Simulation summary

Nb-Pd compound Nb2Pd3 [I4/mmm]; r2SCAN meta-GGA; Nb 4d PDOS per atom integrated over occupied states: 4.1; E_F-referenced center of mass of the occupied Nb 4d partial DOS: -2.33 eV; Pd 4d PDOS per atom integrated over occupied states: 9.2; E_F-referenced center of mass of the occupied Pd 4d partial DOS: -3.41 eV
Hf9Mo4Ge [P63/mmc]; r2SCAN meta-GGA; Hf 5d PDOS per atom integrated over occupied states: 2.9; E_F-referenced center of mass of the occupied Hf 5d partial DOS: -1.75 eV; Mo 4d PDOS per atom integrated over occupied states: 5.3; E_F-referenced center of mass of the occupied Mo 4d partial DOS: -2.10 eV; Ge 4s PDOS per atom integrated over occupied states: 1.3; E_F-referenced center of mass of the occupied Ge 4s partial DOS: -9.39 eV
Hf4ZnGe (hafnium zinc germanide) [P4/mcc]; r2SCAN meta-GGA; Hf 5d PDOS per atom integrated over occupied states: 3.1; E_F-referenced center of mass of the occupied Hf 5d partial DOS: -1.44 eV; Zn 3d PDOS per atom integrated over occupied states: 9.9; E_F-referenced center of mass of the occupied Zn 3d partial DOS: -7.19 eV; Ge 4s PDOS per atom integrated over occupied states: 1.3; E_F-referenced center of mass of the occupied Ge 4s partial DOS: -9.09 eV
IrSrGeSi2 [I4mm]; r2SCAN meta-GGA; Ir 5d PDOS per atom integrated over occupied states: 8.2; E_F-referenced center of mass of the occupied Ir 5d partial DOS: -3.36 eV; Ge 4s PDOS per atom integrated over occupied states: 1.5; E_F-referenced center of mass of the occupied Ge 4s partial DOS: -8.55 eV; Ge 4p PDOS per atom integrated over occupied states: 3.0; E_F-referenced center of mass of the occupied Ge 4p partial DOS: -3.24 eV
Y-Fe-In compound Y4FeIn [C2/c]; r2SCAN meta-GGA; In 5p PDOS per atom integrated over occupied states: 2.6; E_F-referenced center of mass of the occupied In 5p partial DOS: -1.57 eV
FrRbS2 (francium rubidium sulfide) [Imm2]; r2SCAN+rVV10; Rb 4p PDOS per atom integrated over occupied states: 6.0; mean energy of the filled rubidium 4p states measured from the valence band edge: -11.34 eV; S 3p PDOS per atom integrated over occupied states: 4.9; mean energy of the filled sulfur 3p states measured from the valence band edge: -2.16 eV
C8H9NO [P-1]; r2SCAN+rVV10; N 2p PDOS per atom integrated over occupied states: 3.6; mean energy of the filled nitrogen 2p states measured from the valence band edge: -5.99 eV
AuCsI2Cl [I4/mmm]; r2SCAN+rVV10; Cs 5p PDOS per atom integrated over occupied states: 6.0; mean energy of the filled cesium 5p states measured from the valence band edge: -7.70 eV; Au 5d PDOS per atom integrated over occupied states: 9.4; mean energy of the filled gold 5d states measured from the valence band edge: -3.61 eV; I 5p PDOS per atom integrated over occupied states: 5.3; mean energy of the filled iodine 5p states measured from the valence band edge: -1.94 eV
La6IrSe5 (lanthanum iridium selenide) [C2/m]; r2SCAN+rVV10; Se 4p PDOS per atom integrated over occupied states: 4.5; E_F-referenced center of mass of the occupied Se 4p partial DOS: -4.14 eV
Tl2Sc2HfTe6 (thallium scandium hafnium telluride) [C2/m]; r2SCAN+rVV10; Tl 6s PDOS per atom integrated over occupied states: 1.9; mean energy of the filled thallium 6s states measured from the valence band edge: -5.30 eV; Tl 6p PDOS per atom integrated over occupied states: 1.1; Sc 3d PDOS per atom integrated over occupied states: 1.7; mean energy of the filled scandium 3d states measured from the valence band edge: -2.46 eV; Hf 5d PDOS per atom integrated over occupied states: 2.7
Ta-Ru-Cu compound TaRuCu2 [I4/mmm]; r2SCAN meta-GGA; Ta 5d PDOS per atom integrated over occupied states: 4.0; E_F-referenced center of mass of the occupied Ta 5d partial DOS: -3.41 eV; Ru 4d PDOS per atom integrated over occupied states: 7.5; E_F-referenced center of mass of the occupied Ru 4d partial DOS: -2.90 eV; Cu 3d PDOS per atom integrated over occupied states: 9.7; E_F-referenced center of mass of the occupied Cu 3d partial DOS: -3.44 eV
CrSbO2F6 [P-1]; r2SCAN+U+rVV10; Cr 3d PDOS per atom integrated over occupied states: 3.8; mean energy of the filled chromium 3d states measured from the valence band edge: -4.47 eV; Sb 5s PDOS per atom integrated over occupied states: 0.6; mean energy of the filled antimony 5s states measured from the valence band edge: -8.87 eV; Sb 5p PDOS per atom integrated over occupied states: 0.9; mean energy of the filled antimony 5p states measured from the valence band edge: -5.64 eV